DFT results

Compound & Symmetry & Functional & Result \\
\hline
hcp Al & P6_3/mmc, No. 194 & PET-OMat-S (machine-learned potential) & conventional cell volume 33.02 Å³; number of atoms in the cell 2; volume per atom 16.51 Å³ \\
CaNi4Sb2 & P4_2/mnm, No. 136 & DFT-PBEsol & conventional cell volume 222.6 Å³; number of atoms in the cell 14 \\
Ba3GeS5 & Pnma, No. 62 & vdW-DF2 & conventional cell volume (Z = 4) 1085 Å³ \\
orthorhombic LaYO3 & Pnma, No. 62 & DFT-PBE & conventional cell volume (20 atoms) 309.3 Å³; volume per atom 15.47 Å³ \\
InAu2Sb & P-6m2 & MACE-MPA-0 (machine-learned potential) & conventional cell volume (4 atoms) 95.64 Å³ \\
Zr4Cu2O & Fd-3m, No. 227 & DFT-r2SCAN & conventional cell volume 1848 Å³; number of formula units Z 16; volume per atom 16.50 Å³ \\
CaTiO3 & P4mm, No. 99 & DFT-PBEsol & conventional cell volume 58.17 Å³; number of formula units Z 1 \\
PbCdTe2 & P3m1, No. 156 & DFT-r2SCAN & conventional cell volume (Z = 1) 163.5 Å³ \\
trigonal Se & - & r2SCAN+D4 & conventional cell volume (3 atoms) 82.50 Å³ \\
c-BN & - & AM05 & conventional cell volume (8 atoms) 46.83 Å³; volume per atom 5.853 Å³ \\
CsTaW6S14 & P-6 & r2SCAN+rVV10 & conventional cell volume (22 atoms) 555.9 Å³ \\
Ta13VB4C12 & P-3m1, No. 164 & DFT-r2SCAN & conventional cell volume 317.4 Å³; number of formula units Z 1 \\